We ran r²SCAN on La<sub>2</sub>Cu<sub>2</sub>SnSi (P-6m2) and found that its plasma frequency is 2.19 eV, its rms Fermi velocity is 3.33 ×10⁵ m/s, its resistivity times mean free path is 40.8 ×10⁻¹⁶ Ω m², its lowest plasma frequency is 0.70 eV, its highest plasma frequency is 2.64 eV and its resistivity times mean free path along best axis is 29.1 ×10⁻¹⁶ Ω m².